DFT results

NiYSi2(100) slab [Cmcm, No. 63], spin-paired calculation / r2SCAN / surface formation energy: 1.66 J/m^2
PtCs2F6(01-11) slab [P-3m1, No. 164] / r2SCAN+rVV10 / surface formation energy: 0.28 J/m^2